compound  symmetry  case  theory  remark  result
Cs3CrF6  C2/m  -  r²SCAN+U  -  energy above the ground-state hull 0.0 meV per atom; theoretical density 4.50 g/cm³
Li7Sn2  Cmmm  -  r2SCAN  -  volume-normalized absorption cross section of a small nanosphere in water (400–700 nm) 15 μm²/μm³; volume-normalized absorption cross section of a small nanosphere in water (700–1350 nm) 4.7 μm²/μm³
MnAs2O4  P42/mbc  at 300 K  r²SCAN+U  -  upper cut-off frequency enclosing 50% of the integrated spectral thermal conductivity κ(ω) for 100 nm grains 61 1/cm; upper cut-off frequency enclosing 90% of the integrated spectral thermal conductivity κ(ω) for 100 nm grains 283 1/cm
HfSn3S6Se2  P3m1  +1.5% biaxial strain in the (10-10) plane  HSE03  -  computed smallest valence-to-conduction band gap at the same k-point 1.538 eV
SmAuAs$_2$  Cmce, orthorhombic  -  HSE06  4f levels left out  computed energy band gap 0.0 eV
NbRh$_2$  Fd-3m, cubic  -  MACE-MPA-0 (machine-learned potential)  -  lowest Γ-point phonon frequency excluding acoustic modes (imaginary reported as negative) -67.97 1/cm
β-B2O3  Cmc21  at 600 K  r2SCAN  -  κ$_L$ 39 W m-1 K-1; lattice thermal conductivity without isotope scattering 40 W m-1 K-1; lattice thermal conductivity including grain-boundary scattering (100 nm grains) 25 W m-1 K-1; lattice thermal diffusivity α$_L$ 9.2 mm²/s; isochoric heat capacity Cv 4.27 MJ/(m³ K); heat-capacity-weighted mean anharmonic linewidth relative to frequency (%) 1.0
CaCuSeF  P4/nmm, tetragonal  -  r2SCAN  -  electron density-of-states effective mass 0.31 m0; conduction band effective density of states N$_c$ at room temperature 4.3e+18 cm^-3; energy of the next conduction band above the lowest one 0.90 eV; effective hole mass 1.1 m0; m*$_{DOS}$,h 4.6 m0; effective valence band density of states (300 K) 2.4e+20 cm^-3
CuMnBO3  P1  -  r²SCAN+U  -  net spin moment 0.0 Bohr magnetons per atom
gadolinium fluorosulfide  P4/nmm, tetragonal  155Gd Mössbauer effect  r2SCAN  -  Gd Mössbauer isomer shift with respect to a source in SmPd$_3$ 0.61 mm/s; Gd quadrupole interaction eQV_zz 1.50 mm/s; zz component of the Gd electric-field-gradient tensor in its principal axis system 3.41 ×10²¹ V/m²; EFG asymmetry parameter η at the Gd site 0.01
Y$_2$NiIr$_4$Ge$_3$  P-4m2, tetragonal  -  r2SCAN  -  E$_f$ -0.8 eV/atom
Pd3PtS4  P42/m  -  r2SCAN  -  effective mass of holes in the a–b plane 7.1 m0; effective hole mass along the crystallographic c axis 0.34 m0
Zr4WMo7O32  P1  (101) surface  r2SCAN  -  E$_{surf}$ 0.7 J/m^2
CdZnO2  Pna21  (110) surface  r2SCAN  -  E$_{surf}$ 1.0 J/m^2
Nb$_x$Hf$_{1-x}$B$_2$ (x = 0.25)  P6/mmm, hexagonal  randomly mixed alloy  r2SCAN  -  E$_f$ -1.0 eV/atom
SrIrIn  C2/m  193Ir Mössbauer spectrum  r2SCAN  -  Ir isomer shift δ (vs. Ir metal) 1.30 mm/s